DFT results

monoclinic AgPS3 (space group C2/m, No. 12) was studied in r2SCAN, where its unit cell volume equals 445.4 Å³ and its number of formula units Z equals 4. Sc3Al3C2O5 (space group P63/mmc) was studied in r2SCAN+rVV10, where its unit cell volume (26 atoms) equals 287.6 Å³. rhombohedral FeGe6Se3Te4 (space group R3m, No. 160) was studied in rev-vdW-DF2, where its unit cell volume (hexagonal axes, Z = 3) equals 1012 Å³ and its volume per atom equals 24.09 Å³. hexagonal Lu (space group P63/mmc, No. 194) was studied in PBEsol, at 300 K with vibrations, on the crystal relaxed again in that, where its unit cell volume (2 atoms) equals 55.40 Å³. Within r2SCAN+rVV10, tetragonal Sc4In2O (space group I4/mmm, No. 139) is found to have a unit cell volume of 283.5 Å³ and a number of formula units Z of 2. triclinic TlSnHF6 (space group P1, No. 1) was studied in r2SCAN, where its unit cell volume equals 142.4 Å³ and its number of formula units Z equals 1. Li3Ni3TiO8 (space group C2/c) was studied in PBE+U, where its unit cell volume (Z = 4) equals 565.2 Å³ and its volume per atom equals 9.420 Å³. hexagonal Ti6PdSb2 (space group P-62m, No. 189) was studied in LAK, where its unit cell volume equals 167.4 Å³ and its number of formula units Z equals 1.